strontium metasilicate (SrSiO3) (Pm-3m, No. 221); optPBE-vdW; unit-cell volume 50.73 Å³; number of formula units Z 1
L10 IrV; GAM; unit-cell volume 27.57 Å³; number of formula units Z 1
Au3PbO6 (R-3, No. 148); DFT (r2SCAN); unit-cell volume (hexagonal axes) 431.1 Å³; number of formula units Z 3
Pb2PtNi (P-3m1, No. 164); DFT (r2SCAN); unit-cell volume (4 atoms) 81.91 Å³; volume per atom 20.48 Å³